DFT results

When Co3Pt2 (R-3m) is calculated with optB88-vdW (remark: another spin order may be lower), the magnetic moment per formula unit is 5.77 μB.
When NaNbO3 (Fd-3m) is calculated with r2SCAN, the net magnetic moment is 0.00 μB/formula unit.